Computed values

compound; symmetry; method; result
Mg₂NiCu; P4/mmm; r2SCAN meta-GGA; unit cell volume (4 atoms) 57.72 Å³
Sc2Ti2O7; Fd-3m; r2SCAN meta-GGA; "unit cell volume 940.7 Å³; number of formula units Z 8; volume per atom 10.69 Å³"
BiCoO(AsO₄); P1̄; r2SCAN+rVV10; unit cell volume (Z = 2) 208.5 Å³
La₂OSeF₂; R3̄m; r2SCAN meta-GGA; "unit cell volume (hexagonal axes) 666.4 Å³; number of formula units Z 6"
Sr₂AuSb; P4/mmm; PET-OMAD-S (machine-learned potential); "unit cell volume 116.3 Å³; number of formula units Z 1; volume per atom 29.07 Å³"
LiBeP; Pnma; HSE06 hybrid DFT; "unit cell volume 147.4 Å³; number of formula units Z 4"
Pd₃Cu₃Ga₂; Pmmm; BEEF-vdW; unit cell volume (8 atoms) 113.8 Å³
Tl₇AgTi₈W₈O₄₀F₈; Cm; r2SCANh; "unit cell volume 2163 Å³; number of atoms in the cell 144"